Calculated properties

Calculations on Fr2AmO4 [I4/mmm, no. 139] with r²SCAN yield a net spin moment of 0.00 μ_B/atom. Calculations on YMoB4 [Pbam, no. 55] with HSE06 yield a net spin moment of 0.00 μ_B/atom. Calculations on Cr2FeIrN [Pmm2] with r²SCAN yield a net spin moment of 0.00 μ_B/atom. With BLYP, we obtain for 2-MnP4 [P-1, no. 2] a net spin moment of 0.00 μ_B/atom. Calculations on SrCuScTe3 [Cmcm, no. 63] with r²SCAN+rVV10 yield a net spin moment of 0.00 μ_B/atom. With r²SCAN, we obtain for quartz-type AlAsO4 a net spin moment of 0.00 μ_B/atom. With r²SCAN, we obtain for NiZr3S6 [P-31c, no. 163] a net spin moment of 0.00 μ_B/atom. With r²SCAN+U+rVV10, we obtain for Cs2LiMnCl6 [C2/m] a net spin moment of 0.40 μ_B/atom. With r²SCAN, we obtain for Zr5Co4Zn [P4/mmm, no. 123] a net spin moment of 0.00 μ_B/atom. With r²SCAN, we obtain for Mo3Se2S2 [C2/m, no. 12] (lattice fixed to that of Bi3Se2S2) a net spin moment of 1.43 μ_B/atom. Calculations on Sr8Rh3NbO16 [I-42m, no. 121] with r²SCAN yield a net spin moment of 0.07 μ_B/atom. With r²SCAN+rVV10, we obtain for ordered HgIn0.25Ga1.75O4 [Pmc21, no. 26] a net spin moment of 0.00 μ_B/atom. With r²SCAN+rVV10, we obtain for Sm3Bi7 [Immm, no. 71] (remark: 4f moments left out) a net spin moment of 0.00 μ_B/atom. Calculations on Mn6ZnSn [Pm, no. 6] (under 2 GPa) with PBEsol yield a net spin moment of 0.02 μ_B/atom. With r²SCAN, we obtain for Mn5Co6Ge [Immm, no. 71] a net spin moment of 1.75 μ_B/atom. Calculations on Ba3IrTe5 [P63/mcm, no. 193] with r²SCAN yield a net spin moment of 0.00 μ_B/atom.